Bi(SeO3)Cl (space group Pnma) was studied in r2SCAN, where its first moment of the normalized bismuth partial phonon density of states equals 91 cm⁻¹, its first moment of the normalized selenium partial phonon density of states equals 246 cm⁻¹, its first moment of the normalized chlorine partial phonon density of states equals 130 cm⁻¹ and its first moment of the normalized oxygen partial phonon density of states equals 414 cm⁻¹.

Within r2SCAN with HSE06 band edges, a nitrogen vacancy in Hf$_{2}$N$_{2}$Se (space group P6$_{3}$/mmc, hexagonal) (remark: further charges may be stable) is found to have a luminescence band width at 300 K for capture of an electron by the defect with charge +2 of 0.36 eV.